Computed values

ZrSe2IBr [P-1]
functional: r2SCAN + SOC
valence-band spin splitting: 0.00 meV
linear-in-k valence-band spin-splitting parameter: 0.00 eV Å
spin splitting of the conduction band: 0.00 meV
conduction-band spin-splitting coefficient α: 0.00 eV Å

scandium molybdenum oxide Sc6MoO12 [R-3], n-type carriers
functional: r2SCAN + SOC
remark: The electrons are so heavy that they may hop rather than move in bands, which the calculation assumes
absolute Seebeck coefficient S(T = 900 K) at doping level N = 1e+18 cm⁻³: -827 uV/K
absolute Seebeck coefficient S(T = 900 K) at doping level N = 1e+19 cm⁻³: -629 uV/K
absolute Seebeck coefficient S(T = 900 K) at doping level N = 1e+20 cm⁻³: -430 uV/K
absolute Seebeck coefficient S(T = 900 K) at doping level N = 1e+21 cm⁻³: -232 uV/K

Er-Pd-In compound ErPdIn [P-62m]
functional: DFT-r2SCAN
N_5d(EF) of Er in states/(eV·Er atom): 0.98
N_4d(EF) of Pd in states/(eV·Pd atom): 0.17
N_5s(EF) of In in states/(eV·In atom): 0.026
N_5p(EF) of In in states/(eV·In atom): 0.74

calcium lanthanum chromium oxide CaLaCr2O6 [Pmn21]
functional: r2SCAN+U
m*h,b: 7.5 m_e
effective mass of holes in the c direction: 8.8 m_e
mh* (∥ a): 9.2 m_e